DFT results

Compound  Symmetry  Theory  Remark  Result
Hf3TaAu8  Immm  DFT-PBEsol  -  conventional cell volume (24 atoms) 420.7 Å³
C14H10CdN2O5  P2/c  r2SCAN+rVV10  -  unit cell volume (Z = 2) 625.3 Å³
LaLi2SbTe3S  Pm  r2SCAN+D3(BJ)+SOC  -  unit-cell volume (Z = 1) 222.9 Å³
Co3Zn2Ga  P-3m1  optPBE-vdW  -  unit cell volume (Z = 1) 71.88 Å³; volume per atom 11.98 Å³
LN-type zinc metatitanate  -  PET-OMat-S (machine-learned potential)  -  unit cell volume (hexagonal axes, 30 atoms) 319.5 Å³
ZrTaGa4  I-4m2  DFT (r2SCAN)  -  unit cell volume 403.7 Å³; number of atoms in the cell 24; volume per atom 16.82 Å³
ZrBeSi  P63/mmc  r2SCAN+rVV10  -  unit cell volume (Z = 2) 86.82 Å³; volume per atom 14.47 Å³
beta-InSe  P63/mmc  PET-OMAD-S+D3(BJ) (machine-learned potential)  -  cell volume V (8 atoms) 220.0 Å³
ZnSr3S4  R3m  r2SCAN+rVV10  -  cell volume (hexagonal axes) 618.5 Å³; number of formula units Z 3
W3Si5C8  P3m1  DFT-PBEsol  -  unit cell volume 180.4 Å³; number of formula units Z 1
bismuth tungstate (Bi2WO6)  Pca2_1  DFT-PBEsol  -  unit-cell volume (36 atoms) 491.0 Å³; volume per atom 13.64 Å³
Ge3SeTe2  Immm  optB88-vdW  -  volume of the conventional unit cell 323.8 Å³; number of atoms in the cell 12
Ir2DySi2  I4/mmm  DFT (r2SCAN)  -  volume of the unit cell (Z = 2) 163.3 Å³
HgLi2HF6  C2/m  DFT (r2SCAN)  -  unit cell volume 213.9 Å³; number of formula units Z 2
Nb2Ta3Si4C  Imm2  DFT-PBEsol  -  conventional cell volume 306.5 Å³; number of formula units Z 2
Al4GaIn3Sb8  Pm  DFT-PBEsol  -  conventional cell volume 498.0 Å³; number of atoms in the cell 16
HfSc2N3  P-3m1  DFT-PBEsol  -  unit cell volume (6 atoms) 67.31 Å³; volume per atom 11.22 Å³
Cu2Y2Te  P-6m2  r2SCAN+rVV10  -  volume of the conventional unit cell (5 atoms) 114.4 Å³
MoBi12O20  I23  DFT-PBEsol  -  cell volume (66 atoms) 1085 Å³; volume per atom 16.44 Å³
bcc sulfur hexafluoride  -  HSE06+D3  doubtful: two programs disagree under rVV10  cell volume V (14 atoms) 192.6 Å³
t-zirconia  -  DFT (r2SCAN)  -  unit-cell volume 67.80 Å³; number of formula units Z 2
Y2NdK3Se6  C2/m  r2SCAN+rVV10  -  cell volume V (24 atoms) 700.8 Å³
CdNbI4  C2/m  optB88-vdW  doubtful: the cells may be in different spin or electronic states, so their differences needn't come from the stated change  cell volume V (12 atoms) 414.1 Å³
CrAl8  I4/mmm  hybrid DFT (HSE06)  doubtful  unit-cell volume 290.5 Å³; number of atoms in the cell 18; volume per atom 16.14 Å³
Gd3InC  Pm-3m  DFT (r2SCAN)  -  unit cell volume 123.5 Å³; number of formula units Z 1
Pb2RbBr5  I4/mcm  optB88-vdW  -  unit cell volume (32 atoms) 1034 Å³
Rh9CrWV  R3m  DFT (r2SCAN)  -  unit-cell volume (hexagonal axes) 493.6 Å³; number of atoms in the cell 36
niobium disulfide (NbS2)  R-3m  optB88-vdW  -  unit-cell volume (hexagonal axes) 182.0 Å³; number of atoms in the cell 9; volume per atom 20.22 Å³
PoBiBr  P3m1  r2SCAN+D3(BJ)  -  cell volume (Z = 1) 107.6 Å³
MnAgO2  P6_3/mmc  MACE-MPA-0 (machine-learned potential)  not the ground state  cell volume 105.2 Å³; number of atoms in the cell 8
InMg2N  R-3m  DFT (r2SCAN)  -  unit cell volume (hexagonal axes) 203.3 Å³; number of atoms in the cell 12
ordered Hf0.5Zr1.5N  Amm2  SevenNet-l3i5 (machine-learned potential)  -  unit cell volume (12 atoms) 194.1 Å³